DFT results

Cr2AlB2 [Cmmm]
functional: r2SCAN, from the optical spectrum
plasma energy of the free electrons: 2.84 eV

Pt2Si [I4/mmm], +0.75% uniaxial strain along [100]
functional: DFT (PBEsol)
lattice constant c: 5.934 Å
density: 15.11 g/cm³
mean distance to the nearest neighbour: 2.458 Å
shortest distance from Pt to its first shell of neighbours: 2.458 Å
longest distance from Pt to its first shell of neighbours: 2.975 Å
mean transverse strain: -0.295 %
measured: unstrained Pt2Si (I4/mmm): density = 16.268 g/cm³ (X-ray); unstrained Pt2Si (tetragonal, I4/mmm): a = 3.933, c = 5.91 Å

CsCl-type VRu
functional: DFT (PBEsol)
elastic constant C44: 108.2 GPa
Poisson's ratio (Hill average): 0.360
longitudinal speed of sound in a polycrystal: 6.371 km/s
transverse speed of sound in a polycrystal: 2.979 km/s
elastic Debye temperature: 423.5 K

monoclinic Ba2B6O9(OH)4 [P2_1]
functional: hybrid DFT (HSE06)
calculated least direct gap: 7.23 eV

InAl2P3 [I-4m2]
functional: DFT (PBEsol)
hole mass (harmonic mean over directions): 0.284 m_e

tetragonal CaInSn2 [P4/mmm]
functional: PBEsol with the coupling to phonons
Sommerfeld coefficient γ: 8.30 mJ/(mol K²)

rhombohedral tin selenide (SnSe) [R3m]
functional: DFT (r2SCAN)
magnetic moment: 0.00 μB/atom

cubic titanium (Ti) [Fm-3m], (111) plane strained biaxially by +0.8%
functional: DFT (r2SCAN)
resistivity at 300 K: 41.5 μΩ cm
measured: unstrained Ti (α hcp, P63/mmc): resistivity = 42 μΩ cm

orthorhombic RbMn2ScTe4 [Fmm2]
functional: a study of an altermagnet's splitting in HSE06 (with r2SCAN+rVV10's k-mesh correction)
mean altermagnetic splitting in HSE06: 0.137 eV

cubic V3Sb [Pm-3n], keeping the Nb3Sb lattice
functional: PET-OMAD-S (machine-learned potential)
lowest optical phonon at the zone centre (negative if imaginary): 66.52 cm⁻¹

Lu2IrPd [I4/mmm]
functional: DFT (r2SCAN)
phonon-limited resistivity at 300 K along the best direction in r2SCAN: 6.31 μΩ cm
ratio of the highest to the lowest resistivity by direction in r2SCAN: 1.03
phonon-limited resistivity at 77 K by Ziman's formula in r2SCAN: 1.33 μΩ cm
rise of the phonon-limited resistivity with temperature at 300 K in r2SCAN: 0.344 % per K
Drude lifetime of the electrons at 300 K in r2SCAN: 26.0 fs
plasma energy in r2SCAN: 5.41 eV

trigonal SnGe2S3 [P3m1]
functional: DFT (r2SCAN)
density: 3.69 g/cm³
energy above competing phases: 125 meV/atom
cohesive energy: 3.56 eV/atom